DFT results

Task: estimate the r²SCAN+rVV10 result for AsGa4P2Sb (I-42m).
Answer: conventional cell volume 361.4 Å³ and number of formula units Z 2

Task: estimate the DFT-PBEsol result for ordered ZnSe0.75S0.25 (P-43m).
Answer: conventional cell volume (8 atoms) 172.7 Å³ and volume per atom 21.58 Å³

Q: What does DFT-r2SCAN give for CoCsFeO4 (I-4)?
A: The conventional cell volume is 275.9 Å³ and the number of formula units Z is 2.

Q: What does DFT-r2SCAN give for B2RhTi2 (Cmmm)?
A: The conventional cell volume is 110.0 Å³ and the number of formula units Z is 2.

Task: estimate the DFT (LDA) result for O2PbSr (P4mm).
Answer: conventional cell volume (Z = 1) 67.10 Å³

Q: What does SevenNet-0 (machine-learned potential) give for zinc-blende LiF (F-43m)?
A: The conventional cell volume is 85.15 Å³, the number of atoms in the cell is 8 and the volume per atom is 10.64 Å³.

Q: What does EAM (force field) give for Ag3Al2Cu2 (R3m)?
A: The conventional cell volume (hexagonal axes, Z = 3) is 327.7 Å³.

Q: What does DFT-r2SCAN give for double perovskite Ba2CaO6Te?
A: The conventional cell volume (Z = 4) is 594.8 Å³.

Q: What does DFT-r2SCAN give for gadolinium indate (GdInO3) (Ibca)?
A: The conventional cell volume (Z = 16) is 1157 Å³.

Task: estimate the DFT-r2SCAN result for BeNiSi (Pnma).
Answer: conventional cell volume 121.4 Å³ and number of formula units Z 4

Task: estimate the DFT (LDA) result for VCrIr3Mn3 (P-6m2).
Answer: conventional cell volume (Z = 1) 96.62 Å³

Task: estimate the r²SCAN+rVV10 result for As4GeSiZn2 (I-4).
Answer: conventional cell volume 348.0 Å³ and number of formula units Z 2

Q: What does vdW-DF-cx give for AgCoP4 (P21/c)?
A: The conventional cell volume is 180.5 Å³ and the number of formula units Z is 2.

Task: estimate the rVV10 result for SSbSe2Zn (P-1).
Answer: conventional cell volume (Z = 2) 253.6 Å³

Q: What does AM05 give for Ge2O6Ti (C222)?
A: The conventional cell volume is 319.2 Å³ and the number of atoms in the cell is 18.

Task: estimate the r²SCAN+rVV10 result for ordered CaTe0.8S0.2 (R-3m).
Answer: conventional cell volume (hexagonal axes) 899.7 Å³, number of atoms in the cell 30 and volume per atom 29.99 Å³

Q: What does DFT-PBE give for Cs2MnSnTe4 (Fddd)?
A: The conventional cell volume (64 atoms) is 2828 Å³ and the volume per atom is 44.19 Å³.

Q: What does CHGNet 0.3.0 (machine-learned potential) give for L12 Ni3Pt (Pm-3m)?
A: The conventional cell volume is 48.48 Å³ and the number of atoms in the cell is 4.

Task: estimate the DFT (LDA) result for LuN2 (Fm-3m).
Answer: conventional cell volume (12 atoms) 143.4 Å³ and volume per atom 11.95 Å³

Task: estimate the DFT-r2SCAN result for CsLuMo2O8 (P-3m1).
Answer: conventional cell volume 250.2 Å³ and number of atoms in the cell 12

Q: What does r²SCAN+rVV10 give for Ce2K3NaS6 (C2/m)?
A: The conventional cell volume is 635.8 Å³, the number of atoms in the cell is 24 and the volume per atom is 26.49 Å³.

Task: estimate the optB88-vdW result for SeTe3Ti (Ama2).
Answer: conventional cell volume 573.7 Å³, number of atoms in the cell 20 and volume per atom 28.68 Å³

Task: estimate the DFT-PBE result for Be9Cu8Mn6V6 (Fm-3m).
Answer: conventional cell volume 1336 Å³ and number of atoms in the cell 116

Task: estimate the DFT-r2SCAN result for grossite monocalcium dialuminate.
Answer: conventional cell volume 595.2 Å³, number of formula units Z 4 and volume per atom 12.40 Å³